DFT results

formula, symmetry, case, method, remark, incompressibility [GPa], measured
Gd₃AlO₆, "Cmc2₁, no. 36", -, r²SCAN, -, 147, -
strontium chromate (SrCrO₄), "I4₁/a, no. 88", -, r²SCAN, -, 77, -
manganese(III) fluoride (MnF₃), "I4₁/a, no. 88", -, r2SCAN+U, -, 48, -
Mg₃GaO, "Pm-3m, no. 221", -, PBEsol, -, 72, -
Y₃MnB₇, "Cmcm, no. 63", -, r²SCAN, -, 164, -
ZnCo₂Te₄, "Fd-3m, no. 227", -, r²SCAN, -, 72, -
Na₂S₄O₆·2H₂O, "C2, no. 5", -, r2SCAN+rVV10, -, 25, -
Zr₃MoC₄, "I4/mmm, no. 139", -, PET-OMAD-S (machine-learned potential), -, 239, -
VAg₃Cu₂, "P4/mmm, no. 123", -, PBEsol, not the ground state; doubtful, 148, -
CaRh₄P₃, "P4/mmm, no. 123", -, r²SCAN, -, 167, -
Ta₃WMo₈, "Immm, no. 71", -, r²SCAN, -, 262, -
FeNbTe₃, "P2₁/m, no. 11", -, r2SCAN+rVV10, -, 28, -
C₈H₇NO₄S, "P-1, no. 2", -, r2SCAN+rVV10, -, 15, -
ZnAlON, "P2₁/c, no. 14", -, r²SCAN, -, 167, -
Zn₂V₃O₈, "R-3m, no. 166", -, r2SCAN+U, -, 162, -
YFeCd₅, "P4/mmm, no. 123", -, r²SCAN, not the ground state, 62, -
C₁₄H₈Se₂, "P2₁/c, no. 14", cell parameters taken from C₁₄H₈S₂, r2SCAN+D3(BJ), -, 18, -
Zr3NbMg2C2, P3m1, -, r²SCAN, -, 100, -
Sr₂SbI, "R-3m, no. 166", -, PBEsol, -, 24, -
scandium(III) selenide (Sc₂Se₃), "R-3, no. 148", -, r²SCAN, -, 54, -
C₁₀H₁₆O₄S₂, "P-1, no. 2", -, r2SCAN+rVV10, -, 16, -
AgAu₅Ga, "P4/mmm, no. 123", -, r²SCAN, -, 127, -
Al2Si2O7, C2/c, -, r²SCAN, -, 146, -
BaCaMo2N2, P-4m2, -, PBEsol, -, 101, -
BaCuGa₆, "P4/mmm, no. 123", -, r²SCAN, -, 65, -
layered LiFe(SO₄)(OH), -, -, r2SCAN+U, -, 56, -
BaMgPd₂Al₂, "P-3m1, no. 164", -, PBEsol, -, 61, -
NaGaPbO₄, "I-4, no. 82", -, PBEsol, -, 36, -
SrCaMg₄P₂As₂, "Cm, no. 8", -, PET-MAD-S 1.6 (machine-learned potential), -, 52, -
LiNb₈Rh₂₃, "P4/mmm, no. 123", -, r²SCAN, -, 260, -
platinum (Pt), -, -, r²SCAN, -, 274, bulk modulus = 277 GPa (isothermal)
TiSn₂Se₄, "Pbam, no. 55", -, r2SCAN+rVV10, -, 21, -